DFT results

BaLaAgTe2S (Cmcm), calculated at 300 K; r²SCAN+rVV10; frequency below which heat is carried (50%) 36 cm-1; frequency below which heat is carried (90%) 93 cm-1
Ca2ScSbO6 (P2_1/c), calculated at 300 K; DFT (r2SCAN); frequency below which heat is carried (50%) 83 cm-1; frequency below which heat is carried (90%) 202 cm-1